Calculated properties

crystal, symmetry, functional, remark, result
HoHO, F-43m, r2SCAN, -, C11 264 GPa; C12 82.1 GPa; C44 80.7 GPa
Y₂NiPdAl₄, Amm2, r2SCAN, -, main component Vzz of the EFG tensor at Ni 3.04 ×10²¹ V/m²; EFG asymmetry (Ni) 0.30; abs(CQ) for Ni 11.9 MHz; Ni NQR frequency ν_NQR (highest line) 6.05 MHz; main component Vzz of the EFG tensor at Pd 3.82 ×10²¹ V/m²; EFG asymmetry (Pd) 0.25
Y₃Ni₂In₄, P6̄, r2SCAN, "metallic, and in good metals electrons carry most of the heat", bulk-to-shear modulus ratio 1.82; longitudinal acoustic velocity 4.45 km/s; transverse wave speed cT 2.51 km/s; Debye sound velocity vD 2.79 km/s; θ_Debye 298 K; minimum lattice thermal conductivity 0.68 W/(m·K)
ScMg₂Pt₂, Pmmn, r2SCAN, -, N(EF) including spin-orbit coupling 0.46 per eV per atom; cohesive energy with SOC 4.41 eV per atom